Computed values

cubic boron monoarsenide (F4̄3m, #216), complex formed by a hydrogen interstitial defect and silicon on the arsenic site (Hᵢ–Si_As) by HSE -> (0/2-) thermodynamic transition level above the valence band edge 1.81 eV, (0/2-) thermodynamic transition level below the conduction band edge 0.02 eV
orthorhombic SrNiP₂ (Cmcm, #63) by r²SCAN -> interband contribution to ε2 at 3 eV 8.1, interband contribution to ε2 at 5 eV 8.5
HfNbMn2 (P4/mmm) by r²SCAN -> n(Hf 5d) per atom summed over filled states 3.3, EF-referenced center of mass of the occupied Hf 5d partial DOS -1.90 eV, n(Nb 4d) per atom summed over filled states 4.6, EF-referenced center of mass of the occupied Nb 4d partial DOS -1.73 eV, n(Mn 3d) per atom summed over filled states 5.6, EF-referenced center of mass of the occupied Mn 3d partial DOS -2.44 eV
orthorhombic K₃AuGe₄ (Pmmn, #59) by r²SCAN -> electron polaron coupling constant α 1.20, electron polaron binding energy 15 meV, electron polaron effective mass 0.71 m0, effective longitudinal optical phonon frequency 12 meV
Y8As3PTe3 (R-3m) by r2SCAN+rVV10 -> ρ × λ (worst axis) 50.7 ×10⁻¹⁶ Ω m²
monoclinic C₁₁H₁₂N₄O (C2/c, #15) by r2SCAN+rVV10 -> EFG tensor eigenvalue Vzz for O -12.3 ×10²¹ V/m², EFG asymmetry parameter η at the O site 0.96, O quadrupolar coupling constant CQ (absolute value) 7.59 MHz, highest nuclear quadrupole resonance frequency of oxygen 2.02 MHz
monoclinic In₄Ga₃P₇ (Cm, #8), neutral vacancy on the indium sublattice (V_In) (site 1 of 4), 42-atom cell, from the pure elements by r²SCAN -> defect formation energy 4.4 eV
CsH4I3 (C2/m) by r2SCAN+rVV10 -> m*_DOS,h 2.0 m0, effective valence band density of states (300 K) 6.9e+19 cm^-3, VB1–VB2 splitting 0.31 eV
trigonal Ba₂AlV₂F₁₁ (P3₂, #145) by r2SCAN+U -> r2SCAN+U BTE phonon MFP at 50% thermal conductivity accumulation at 300 K 4.1 nm, 4-phonon to total scattering rate ratio τ_4ph⁻¹/τ_tot⁻¹ for heat-carrying modes (phonon BTE, r2SCAN+U, 300 K) 17.4 %
rhombohedral Ta₄Mo (R3̄m, #166) by r²SCAN (remark: without LO-TO splitting) -> ω_max(Γ) 210 1/cm
Ca6Pt2In (Immm) by r²SCAN -> G 19.1 GPa, Young's modulus E 49.0 GPa, Poisson coefficient 0.28, theoretical density 4.76 g/cm³, incompressibility K 37.8 GPa, elastic anisotropy index Aᵁ 0.08
8H-SiC (P63mc), O substituting for C (site 3 of 4), 3.12% O by r²SCAN -> net spin magnetisation per cell 0.000 μ_B, largest local magnetic moment (spin contribution) 0.000 μ_B
rhombohedral CaSnC₂O₆ (R3̄, #148), -1.5% biaxial strain in the (0001) plane by G0W0+BSE -> binding energy of the lowest Q = 0 exciton 0.875 eV, E_opt (first bright exciton) 5.062 eV, index of refraction at 589 nm (excitons included) 1.918
Tl2TeO2F4 (I4/m) by GGA-PBEsol -> lowest zone-centre optic mode frequency (negative when imaginary) 43.73 1/cm
BaRhIn (C2/m) by r²SCAN -> real part of the dielectric constant at a wavelength of 633 nm -2.9, imaginary part of the dielectric constant at a wavelength of 633 nm 15
cubic YAg(100) slab (Pm3̄m, #221), Ag-terminated, with Y beneath and, on the other side, Y-terminated, with Ag beneath by r²SCAN -> average surface formation energy 1.28 J/m^2, azimuthally averaged mean surface stress (tensile > 0) 0.7 N/m
In5GaSe3S3 (P3m1), +2.25% biaxial strain in the (0001) plane by HSE06+D3(BJ) -> computed VBM–CBM gap 0.9 eV
As2Se3 (P-3m1), +0.8% biaxial strain in the (0001) plane by GAM -> computed direct band gap 0.672 eV [experimental value: unstrained As2Se3 (phase not stated): smallest direct gap = 2.2 eV (single crystal, optical absorption and photoconduction)]
Hf3ZnC2 (P63/mmc) by r²SCAN -> ρ × λ (worst axis) 58.8 ×10⁻¹⁶ Ω m²
triclinic NiCrV₄O₁₂ (P1, #1) by r2SCAN+U -> mean Ni spin moment together with the spin it induces in its surroundings 2 μ_B, mean Cr spin moment together with the spin it induces in its surroundings 3 μ_B
triclinic HgRu(SO₄)₂ (P1̄, #2) by HSE -> computed VBM–CBM gap 1.3 eV
TiWO5 (I-4) by r2SCAN+U -> theoretical density 5.80 g/cm³, decomposition energy (negative if stable) 57 meV atom⁻¹
thortveitite-type cadmium pyrovanadate by r²SCAN -> elastic constant C44 45.7 GPa, elastic constant C55 38.5 GPa, elastic constant C66 25.9 GPa, elastic constant C15 4.7 GPa, elastic constant C25 20.0 GPa, elastic constant C35 8.8 GPa
CaAs2O6 (P-31m), O vacancy, in the growth that favours it most by r2SCAN with HSE06 band edges (remark: further charges may be stable) -> formation energy in the +2 charge state with the Fermi level at the valence band maximum -3.44 eV, formation energy in the +1 charge state with the Fermi level at the valence band maximum -0.44 eV, formation energy in the 0 charge state with the Fermi level at the valence band maximum 2.44 eV, formation energy in the -1 charge state with the Fermi level at the valence band maximum 6.98 eV, formation energy in the -2 charge state with the Fermi level at the valence band maximum 11.93 eV
rhombohedral Y₄Ti₃O₁₂ (R3̄, #148) by r²SCAN -> bulk modulus 178 GPa
monoclinic FeAs₄ (P2₁/c, #14) by r²SCAN -> E_form -0.1 eV per atom
orthorhombic CoB(001)/TaN(101̄0) (P6̄2m) interface by r2SCAN+rVV10 -> W_sep 4.90 J/m^2, shortest interfacial contact distance 1.47 Å, work function of CoB minus that of TaN 1.11 eV
Ti4Bi2N (I4/mmm) by r²SCAN -> total magnetic moment per atom 0.0 μB per atom
cubic Y₂Ir₆B (Fm3̄m, #225) by r²SCAN -> G 123 GPa, Young's modulus E 314 GPa, Poisson coefficient 0.28, theoretical density 16.1 g/cm³, incompressibility K 239 GPa, elastic anisotropy index Aᵁ 0.04
tetragonal Cr₂FePd₉ (P4/mmm, #123) by r²SCAN -> logarithmic volume derivative of the magnetic moment 0.47, incompressibility K 172 GPa
triclinic C₂₈H₃₈Br₂Cu₂N₂P₂PtS₂ (P1̄, #2) by r2SCAN+rVV10 -> band gap pressure coefficient 1.7 meV/GPa, computed band gap volume deformation potential -0.02 eV, computed dE_g^dir/d ln V 0.87 eV, incompressibility K 10.0 GPa
rhombohedral Li₄CuBr₅ (R3m, #160), +2% uniaxial strain along [11-20] by PET-MAD-S 1.6 (machine-learned potential) -> strain energy 0.706 meV atom⁻¹, axial stress under uniaxial loading (tensile positive) 0.455 GPa